First-principles data

[r2SCAN with HSE06 band edges] BaAg2S2 [P-3m1], La_Ba center, in the growth regime where the defect forms most readily: formation energy with Fermi level in mid gap = 0.69 eV